First-principles data

At the diffusion Monte Carlo on cohesion (with LDA's fixed nodes) level, Li2B2S5 (Cmcm, No. 63) shows an E_coh (DMC) of 4.18 eV/atom.